Calculated properties

DFT-r2SCAN predicts that VMo<sub>2</sub>GeSi<sub>5</sub> in Cm, #8 has a cell volume of 241.3 Å³ and a number of formula units Z of 2.
DFT-r2SCAN predicts that CaPd4As2 in Cmmm has a unit-cell volume of 248.9 Å³ and a number of formula units Z of 2.
HSE06+D3 predicts that aluminum thiophosphate in C2/m, #12 has a volume of the conventional unit cell (Z = 4) of 500.5 Å³.
r2SCAN+D3(BJ) gives InAlP<sub>2</sub> in P-4m2, #115 a volume of the conventional unit cell (8 atoms) of 181.2 Å³ and a volume per atom of 22.65 Å³.